First-principles data

crystal  functional  work of separation [J/m²]  shortest distance across [Å]  contact potential [eV]
cubic NdSe(100) on cubic LuS(100)  r²SCAN+rVV10  0.799  2.85  0.241